Simulation summary

- 27R-silicon carbide, uniaxial ε_[1-100] = +3%, ε$_⊥$ = 0: r²SCAN lowest ω$_{opt}$(Γ) (< 0 if imaginary) 101.8 cm⁻¹
- MgAuAl$_4$ [C2/m]: HISS+SOC lowest ω$_{opt}$(Γ) (< 0 if imaginary) 59.34 cm⁻¹